Simulation summary

Within r²SCAN, Sc3MgCo [P2_1/m] is found to have a magnetic moment of 1.2 μB per formula unit.

Within r2SCAN+rVV10, Bi6Sn4Te5 [P-3m1] is found to have a magnetic moment of 0.00 μB per formula unit.

Within r²SCAN, TlAu3I4 [P-1] is found to have a magnetic moment of 0.00 μB per formula unit.

Within r²SCAN, L21 Co2ZrAl is found to have a magnetic moment of 0.00 μB per formula unit.

MnW5Se12 [P-62m] was studied in r2SCAN+rVV10 (remark: the magnetic order is undecided), where its magnetic moment equals 1.00 μB per formula unit.

KNb(BO3)2 [R-3] was studied in r²SCAN, where its magnetic moment equals 0.00 μB per formula unit.

La2MnFeSi2 [P-4m2] was studied in GGA-PBE, where its magnetic moment equals 2.05 μB per formula unit.

BaMgGa2C6 [P6mm] was studied in r²SCAN, where its magnetic moment equals 0.00 μB per formula unit.

Within r²SCAN, YIrPtSnSi [P4/nmm] is found to have a magnetic moment of 0.00 μB per formula unit.

Within r²SCAN, Rb2Zr11NbTe8 [Cmmm] is found to have a magnetic moment of 0.00 μB per formula unit.

Within r2SCAN+rVV10, CsZr3F13 [R-3m] is found to have a magnetic moment of 0.00 μB per formula unit.

UIrAl [P-62m] was studied in DFT-LDA (remark: other calculations of this phase find no net moment), where its magnetic moment equals 1.38 μB per formula unit.

Within r2SCAN+rVV10, Ta3WS8 [Ama2] (remark: the magnetic order is undecided) is found to have a magnetic moment of 0.03 μB per formula unit.

nickel monoxide [P6_3/mmc] was studied in r2SCAN+rVV10, where its magnetic moment equals 0.00 μB per formula unit.

Ni8CoRh15O32 [P-1] was studied in HSE (remark: the magnetic order is undecided), where its magnetic moment equals 0.00 μB per formula unit.

Zn16HfTi7O32 [C2] was studied in r2SCANh, where its magnetic moment equals 0.00 μB per formula unit.

AuCu3-type LuPt3 was studied in r²SCAN, where its magnetic moment equals 0.00 μB per formula unit.

Within r2SCAN+rVV10, PtWSe3 [P2_1/c] is found to have a magnetic moment of 0.00 μB per formula unit.

Within r²SCAN, La11Ni4In9 [Cmmm] is found to have a magnetic moment of 0.00 μB per formula unit.

Within r²SCAN, Al2C [R-3] is found to have a magnetic moment of 0.00 μB per formula unit.

Within r²SCAN, B1 yttrium mononitride is found to have a magnetic moment of 0.00 μB per formula unit.

Within r²SCAN, gallium monoxide [I4/mmm] is found to have a magnetic moment of 0.00 μB per formula unit.

Within r²SCAN, Be2Ga2O5 [C2221] is found to have a magnetic moment of 0.00 μB per formula unit.

Within DFT-LDA, Fe2CoPt [Immm] (remark: another spin order may be lower) is found to have a magnetic moment of 7.59 μB per formula unit.

Within r2SCAN+U, Li2Cr3SbO8 [P6_3mc] is found to have a magnetic moment of 0.00 μB per formula unit.

Within r²SCAN, GaSi4H3Se [P2_1/m] is found to have a magnetic moment of 0.00 μB per formula unit.

KNaCuP2O7 [P2_1/c] was studied in r²SCAN, where its magnetic moment equals 0.00 μB per formula unit.

AgRh3Ni5 [Fmm2] was studied in r²SCAN (remark: another spin order may be lower), where its magnetic moment equals 6.98 μB per formula unit.

Within r²SCAN, Ca5La4Ge10 [Amm2] is found to have a magnetic moment of 0.31 μB per formula unit.

MnSi15(CN2)8N16 [P1] was studied in r²SCAN (remark: the magnetic order is undecided), where its magnetic moment equals 3.00 μB per formula unit.

Within r2SCAN+rVV10, ThHf3Zr4TeS23 [Pm] is found to have a magnetic moment of 0.00 μB per formula unit.

Within r2SCAN+rVV10, FePdSb6 [Pn-3] is found to have a magnetic moment of 0.00 μB per formula unit.